DFT results

LiBaMoN3 (Cmcm) / r²SCAN shifted to the HSE06 gap / refractive index at 589 nm (along a) 3.39 / refractive index at 589 nm (along b) 2.87 / refractive index at 589 nm (along c) 3.39
BaYPuO6 (P-31c) / r²SCAN shifted to the HSE06 gap / refractive index at 589 nm (across c) 2.17 / refractive index at 589 nm (along c) 2.02
CaLa2Fe3O9 (Pnma) / r²SCAN+U shifted to the HSE06 gap / refractive index at 589 nm (along a) 2.93 / refractive index at 589 nm (along b) 2.17 / refractive index at 589 nm (along c) 1.63
Ba2CaUO6 (C2/m) / r²SCAN shifted to the HSE06 gap / refractive index at 589 nm (along b) 1.98 / refractive index at 589 nm (nearly perpendicular to the bc plane) 1.98 / refractive index at 589 nm (at 8° from c) 2.00